At the r²SCAN+rVV10 level, tetragonal Ca₂Bi (I4/mmm) shows a density of 4.91 g/cm³, an energy above competing phases of -6 meV/atom and a cohesive energy of 3.26 eV/atom. At the r²SCAN+rVV10 level, orthorhombic Sr₂PtGaGe₂ (Fmmm) shows a density of 6.67 g/cm³, an energy above competing phases of 23 meV/atom, a cohesive energy of 4.32 eV/atom and a states at Fermi level of 0.45 per eV per atom. According to r²SCAN+U, cubic Rb₂TlFeF₆ (Fm3̄m) has a density of 4.82 g/cm³ and an energy above competing phases of 27 meV/atom. At the PBE level, monoclinic Li₃IrO₄ (P2/c) shows a density of 6.15 g/cm³, an energy above competing phases of -80 meV/atom, a cohesive energy of 4.56 eV/atom and a states at Fermi level of 0.36 per eV per atom. According to PBE, monoclinic AlGa₂Nb₃N₈ (Pm) has a density of 4.672 g/cm³, a mean distance to the nearest neighbour of 1.927 Å, a lattice constant a of 8.127 Å, a lattice constant b of 3.326 Å, a lattice constant c of 8.257 Å and a β of the conventional cell of 117.5 °. According to r2SCAN, tetragonal BaIr₂Si₂ (I4/mmm) has a density of 9.35 g/cm³, an energy above competing phases of 57 meV/atom, a cohesive energy of 6.03 eV/atom and a states at Fermi level of 0.20 per eV per atom. According to r²SCAN+rVV10, orthorhombic BaCu₂As₄ (Fddd) has a density of 6.10 g/cm³, an energy above competing phases of -5 meV/atom, a cohesive energy of 3.72 eV/atom and a states at Fermi level of 0.24 per eV per atom. At the r²SCAN+rVV10 level, (ClO2)ClO4 (P1) shows a density of 2.37 g/cm³, an energy above competing phases of 223 meV/atom and a cohesive energy of 2.35 eV/atom.